Computed values

NaMgAs (P4/nmm, no. 129) by SevenNet-0 (machine-learned potential) -> unit cell volume 140.5 Å³, number of atoms in the cell 6
ordered Mg0.25Cd0.75Te0.75Se0.25 (R3m, no. 160) by hybrid DFT (HSE06) -> unit cell volume (hexagonal axes) 795.4 Å³, number of atoms in the cell 24
In5PAs2Sb2 (C2/m) by hybrid DFT (HSE06) -> unit cell volume 490.6 Å³, number of formula units Z 2, volume per atom 24.53 Å³
NaF (I4/mmm) by DFT-LDA -> unit cell volume (8 atoms) 130.1 Å³, volume per atom 16.27 Å³
In2Ga5As5Sb2 (R3m, no. 160) by DFT (r2SCAN) -> unit cell volume (hexagonal axes) 1098 Å³, number of formula units Z 3
CuAsSe2 (P-4m2, no. 115) by DFT (PBEsol) -> unit cell volume (Z = 1) 89.32 Å³, volume per atom 22.33 Å³
antiperovskite Sr3SnO by AM05 -> unit cell volume 133.8 Å³, number of formula units Z 1
rock-salt InN (Fm-3m) by DFT (r2SCAN) -> unit cell volume 100.9 Å³, number of formula units Z 4, volume per atom 12.61 Å³
palladium diphosphide (C2/c, no. 15) by DFT (PBEsol) -> unit cell volume 197.6 Å³, number of formula units Z 4, volume per atom 16.46 Å³
orthorhombic barium disilicate by revPBE -> unit cell volume 516.8 Å³, number of atoms in the cell 32, volume per atom 16.15 Å³
PtAg (Pm-3m) by PET-OMat-S (machine-learned potential) -> unit cell volume (Z = 1) 33.29 Å³
MgReO4 (C2/m, no. 12) by DFT (r2SCAN) -> unit cell volume (24 atoms) 256.6 Å³